Compound; Symmetry; Method; Remark; Result
LiCaP; P4/nmm; LAK; -; "unit cell volume 115.1 Å³; number of formula units Z 2"
BaSr₄Ca; P4/mmm; HSE06; -; "unit cell volume 337.4 Å³; number of formula units Z 1"
tetragonal barium titanate; P4mm; rigid-ion Morse (force field); doubtful; "unit cell volume 64.12 Å³; number of atoms in the cell 5; volume per atom 12.82 Å³"
BaFe₂HfO₆; R3; PET-OMat-S (machine-learned potential); -; unit cell volume (hexagonal axes, Z = 3) 385.9 Å³